CrTaO4 (space group Cmmm) | r²SCAN+U | elastic constant (C11): 559 GPa | elastic constant (C12): 28.6 GPa | elastic constant (C13): 149 GPa | elastic constant (C22): 413 GPa | elastic constant (C23): 160 GPa | elastic constant (C33): 534 GPa
NaH2PO4·H2O (space group Pna21) | r2SCAN | elastic constant (C11): 64.6 GPa | elastic constant (C12): 27.4 GPa | elastic constant (C13): 20.2 GPa | elastic constant (C22): 68.5 GPa | elastic constant (C23): 23.7 GPa | elastic constant (C33): 47.8 GPa
BaZnMn2F8 (space group P2/m) | r²SCAN+U | elastic constant (C46): 11.6 GPa
Ir5InAl4 (space group P4/mmm) | r2SCAN | elastic constant (C11): 412 GPa | elastic constant (C12): 132 GPa | elastic constant (C13): 168 GPa | elastic constant (C33): 343 GPa | elastic constant (C44): 105 GPa | elastic constant (C66): 121 GPa